Computed values

formula & symmetry & case & functional & BEEF-vdW error estimate for E_ads(Cl) [eV] \\
\hline
Ti7MoN8 & Fm-3m, cubic & (100) slab & the study of adsorption in BEEF-vdW (on RPBE's structures) & 0.21 \\